First-principles data

Compound; Space group; Method; Result
Mo₁₀ScLa; I4/mmm; HSE06; "cell volume 403.0 Å³; number of formula units Z 2"
Nb4CrB6; Cmmm; r2SCAN; volume of the conventional unit cell (Z = 2) 231.0 Å³
La3Co4; Immm; r2SCAN; "unit cell volume (14 atoms) 306.9 Å³; volume per atom 21.92 Å³"
ordered CuIn₀.₅Al₀.₅Te₂; I-42m; r2SCAN; conventional cell volume (16 atoms) 460.8 Å³
Zn₂Pm₃; P4/mmm; r2SCAN; unit cell volume (Z = 2) 263.0 Å³
Pt₂La₂Sr; P4/mbm; r2SCAN; unit cell volume (10 atoms) 277.0 Å³
AlSc₂YN₄; Pmmm; HSE06; "volume of the conventional unit cell 91.31 Å³; number of atoms in the cell 8; volume per atom 11.41 Å³"
Sc₂Gd₃S₇; Cm; r2SCAN; "cell volume V 519.8 Å³; number of formula units Z 2"
Ni₈Pt₂Fe₅Mn; P1; r2SCAN; unit cell volume (16 atoms) 189.1 Å³
SrNaAs; F-43m; r2SCAN; volume of the conventional unit cell (Z = 4) 373.1 Å³
Cd₂Pb₃Se₅; R-3m; PBEsol; "cell volume (hexagonal axes) 775.0 Å³; number of formula units Z 3"
TaMo₂TiSi₄; Pmm2; PET-OMAD-S (machine-learned potential); cell volume (8 atoms) 116.8 Å³
Li3Hg2In3Te8; P-4; HSE06; volume of the conventional unit cell (Z = 1) 538.6 Å³
CoPbNaH₆; F-43m; SCAN; "volume of the conventional unit cell 369.8 Å³; number of formula units Z 4; volume per atom 10.27 Å³"
B₆P₂AsSb₃; P3m1; AM05; "unit cell volume (Z = 1) 180.6 Å³; volume per atom 15.05 Å³"
FeB4; Pnnm; PET-OMAD-S (machine-learned potential); "volume of the conventional unit cell 70.37 Å³; number of formula units Z 2"